First-principles data

crystal; symmetry; case; functional; γ [mJ/(mol K²)]
tetragonal Ti₃Ru₂Ir; #139; -1.2% (001) biaxial strain; PBEsol+DMFT; 9.996
RuIr2Co; -; (100) film, about 8 Å thick ({110} on the underlying tetragonal axes), with Pt for the outermost Ru; PBEsol+DMFT; 23.232
hexagonal ZrNi₂Cd₃; #191; -; PBEsol+DMFT; 13.398
β-MoGe2; I4/mmm; -0.8% uniaxial strain along [110]; PBEsol+DMFT; 1.419